First-principles data

## Cs2AuCuSeS (P1)
hybrid DFT (HSE06) results
conventional cell volume (Z = 1): 228.5 Å³

## tetragonal ZnK2SiO4 (I-4)
r²SCANh results
volume of the unit cell (16 atoms): 229.0 Å³

## Zn2NI (Pnma)
PET-OMat-S (machine-learned potential) results
unit cell volume (Z = 4): 327.0 Å³
volume per atom: 20.44 Å³

## tetragonal Zn2PdTa2Zr (I4mm)
PET-MAD-S 1.6 (machine-learned potential) results
unit cell volume (Z = 4): 401.9 Å³

## monoclinic Co3FeCa2Si2P2 (C2)
DFT (r2SCAN) results
unit cell volume: 285.3 Å³
number of atoms in the cell: 20

## sulvanite VCu3S4 (P-43m)
DFT (r2SCAN) results
volume of the unit cell: 155.4 Å³
number of formula units Z: 1

## LiNbSe3 (C2/m)
DFT (PBE) results
volume of the unit cell: 461.9 Å³
number of formula units Z: 4
volume per atom: 23.10 Å³

## tetragonal Pt2RhSc (P4/mmm)
N12-SX results
unit cell volume: 61.31 Å³
number of formula units Z: 1